Q: What does r²SCAN+rVV10 give for tetragonal CsRb3H4 in I4/mmm, No. 139?
A: The distance to the convex hull is 10 meV/atom, the cohesive energy is 1.85 eV atom⁻¹ and the density ρ is 2.96 g/cm3.

Q: What does r²SCAN+rVV10 give for monoclinic Rb3Ce2NdS6 in C2/m, No. 12 (remark: 4f levels left out)?
A: The distance to the convex hull is 0.0 meV/atom, the density ρ is 4.11 g/cm3 and the net moment μ_net not counting the neodymium 4f electrons is 2 μB per formula unit.

Task: estimate the r²SCAN+rVV10 result for monoclinic Cs2Tl2IrO4 in C2/m, No. 12.
Answer: distance to the convex hull 51 meV/atom, cohesive energy 3.88 eV atom⁻¹, density ρ 7.66 g/cm3 and formation energy per atom including spin-orbit coupling -1.047 eV atom⁻¹

Task: estimate the r²SCAN+rVV10 result for monoclinic BiInTeS2 in P21/m, No. 11.
Answer: distance to the convex hull 110 meV/atom, cohesive energy 3.22 eV atom⁻¹, density ρ 6.04 g/cm3 and formation energy per atom including spin-orbit coupling -0.389 eV atom⁻¹

Q: What does r²SCAN+U give for tetragonal Mg2MoO4 in P4122, No. 91?
A: The distance to the convex hull is 30 meV/atom and the density ρ is 4.39 g/cm3.

Q: What does r²SCAN+rVV10 give for triclinic C13H22B2N2Zn in P-1, No. 2?
A: The distance to the convex hull is 253 meV/atom, the cohesive energy is 4.45 eV atom⁻¹ and the density ρ is 1.40 g/cm3.

Task: estimate the r²SCAN+rVV10 result for C10H5BrCl2N2 in P21.
Answer: distance to the convex hull 307 meV/atom, cohesive energy 5.10 eV atom⁻¹ and density ρ 1.97 g/cm3

Task: estimate the r²SCAN+rVV10 result for rhombohedral Cs2HgNbBr6 in R-3m, No. 166.
Answer: distance to the convex hull 115 meV/atom, cohesive energy 3.11 eV atom⁻¹, density ρ 4.07 g/cm3 and formation energy per atom including spin-orbit coupling -1.307 eV atom⁻¹

Task: estimate the r²SCAN+rVV10 result for cubic Fr2TmAgCl6 in Fm-3m, No. 225 (remark: 4f levels left out).
Answer: distance to the convex hull 0.0 meV/atom, density ρ 5.21 g/cm3 and formation energy per atom including spin-orbit coupling -2.217 eV atom⁻¹

Task: estimate the r²SCAN+rVV10 result for CsLiNd2Se4 in Cmcm (remark: 4f levels left out).
Answer: distance to the convex hull 0.0 meV/atom and density ρ 5.23 g/cm3

Task: estimate the r²SCAN result for rhombohedral Cs2U3RuO12 in R-3m, No. 166.
Answer: distance to the convex hull 16 meV/atom, cohesive energy 6.00 eV atom⁻¹, density ρ 6.53 g/cm3 and formation energy per atom including spin-orbit coupling -2.813 eV atom⁻¹

Task: estimate the r²SCAN+U result for cubic K3MnO4 in P213, No. 198.
Answer: distance to the convex hull 19 meV/atom and density ρ 2.84 g/cm3
Experiment gives K3MnO4 (phase not stated) a density of 2.78 g/cm³.